First-principles data

tetragonal Rh₂SrZn₂ (I4/mmm, no. 139) by r2SCAN → ω_p 3.85 eV, rms electron group velocity at E_F 4.43 ×10⁵ m/s, ρλ 17.0 ×10⁻¹⁶ Ω m², lowest free-carrier plasma energy 3.40 eV, ħω_p (max) 4.06 eV, figure of merit ρλ along the optimal transport axis 15.8 ×10⁻¹⁶ Ω m²
tetragonal Ca₂InNSn (P4/mmm, no. 123) by r2SCAN → ω_p 3.77 eV, rms electron group velocity at E_F 6.29 ×10⁵ m/s, ρλ 24.4 ×10⁻¹⁶ Ω m², lowest free-carrier plasma energy 3.56 eV, ħω_p (max) 4.15 eV, figure of merit ρλ along the optimal transport axis 20.4 ×10⁻¹⁶ Ω m²
monoclinic CrMn₂S₆Tl₂ (C2/m, no. 12) by r2SCAN → ω_p 1.94 eV, rms electron group velocity at E_F 2.85 ×10⁵ m/s, ρλ 41.6 ×10⁻¹⁶ Ω m², lowest free-carrier plasma energy 1.25 eV, ħω_p (max) 2.81 eV, figure of merit ρλ along the optimal transport axis 22.7 ×10⁻¹⁶ Ω m²
orthorhombic AgCu₃ (Cmmm, no. 65) by r2SCAN → ω_p 8.56 eV, rms electron group velocity at E_F 11.4 ×10⁵ m/s, ρλ 7.85 ×10⁻¹⁶ Ω m², lowest free-carrier plasma energy 8.41 eV, ħω_p (max) 8.71 eV, figure of merit ρλ along the optimal transport axis 7.65 ×10⁻¹⁶ Ω m²